Within r2SCAN+rVV10, RbNaOsCl6 (space group C2) is found to have an E(VB) − E(VB−1) in the spin channel of the valence-band maximum of 0.48 eV.
Au2ZnAl6 (space group No. 71) was studied in DFT (r2SCAN), where its ρλ figure of merit along the worst transport axis equals 16.3 ×10⁻¹⁶ Ω m².
Within r2SCAN+rVV10, Cs3Ce2YSe6 (space group No. 12) is found to have a m_e* of 0.81 mₑ.
Within r2SCAN+rVV10, C11H15BO3 (space group No. 2) is found to have a hole effective mass at 2 degrees from the crystallographic c direction of 2.0 mₑ, a m_h at 7° to the (100) plane normal of 4.5 mₑ and a hole effective mass at 2° from the normal to the ac plane of 13 mₑ.
Within WC, IrCu (space group No. 221) is found to have a calculated band-gap energy of 0.00 eV.
FeB-type YCu was studied in isotropic Eliashberg theory in r2SCAN, where its r2SCAN superconducting transition temperature from isotropic Eliashberg theory including any spin-orbit correction equals 0.2 K.
Zr4Cu2In5 (space group No. 10) (temperature: 300) was studied in self-consistent phonons (a learned potential corrected by r2SCAN, on DFT's structure as the potential relaxed it when warm), where its minimum static SCPH frequency in the supercell at 300 K with a machine-learned potential corrected to r2SCAN equals 21 1/cm, its static frequency of the softest cell-doubling mode at 300 K (SCPH, r2SCAN-corrected potential) equals 21 1/cm, its lowest static optical phonon frequency at Γ (SCPH, r²SCAN-corrected potential, 300 K) equals 51 1/cm, its lattice anharmonicity σ for thermal plus zero-point displacements at 300 K by SCPH with an r2SCAN-corrected machine-learning force field equals 0.22, its equilibrium volume at 300 K (SCPH, r2SCAN-corrected MLIP) equals 20.70 Å³ per atom and its SCPH phonon free energy at 300 K using a machine-learned potential corrected to r2SCAN equals -40.0 meV atom⁻¹.
Within r2SCAN+rVV10 with HSE06 band edges, Cc Cu2GeSe3 (010) with a Fm-3m Cu (111) overlayer (remark: this method failed a lab check: a barrier's change between two metals on one substrate) is found to have an n-type barrier height of -0.0592 eV and a p-type barrier height of 0.542 eV.
PdTeSe (space group No. 11) was studied in SCAN, where its mean atomic volume equals 22.0 Å³ per atom.
LuInC3N6 (space group No. 146) was studied in r2SCAN+SOC, where its calculated band-gap energy equals 2.89 eV.
Within DFT (PBEsol), Ca2Pt2Zn (space group No. 71) is found to have a density of states within about 0.4 eV of the Fermi energy of 0.387 states/eV per atom.
A two-dimensional (2D) nanosheet of MnPd2O6 (space group No. 162) (1 layer) was studied in hybrid DFT (HSE06), where its surface ionization energy equals 9.29 eV.
TiRuO4 (space group Cmmm) was studied in DFT (r2SCAN), where its mean atomic volume equals 10.6 Å³ per atom.
Within r2SCAN+rVV10 with HSE06 band edges, In vacancy in wurtzite InSb (space group P63mc) (remark: further charges may be stable) is found to have a number of unpaired electrons (q = +1) of 0.00 and a number of unpaired electrons (q = -2) of 1.
Within DFT (r2SCAN), Y2Zn5Ga3 (space group No. 115) is found to have a R at λ = 450 nm of 55 %, a R at λ = 550 nm of 56 %, a R at λ = 633 nm of 57 % and a R at λ = 650 nm of 58 %.
Within DFT (r2SCAN), Ca2Rh5ZnP2 (space group No. 127) is found to have a shear modulus G of 60.2 GPa, a modulus of elasticity of 158 GPa, a Poisson's ratio of 0.31, a volumetric mass density of 7.70 g/cc, a bulk modulus of 138 GPa and an elastic anisotropy (universal index) of 0.24.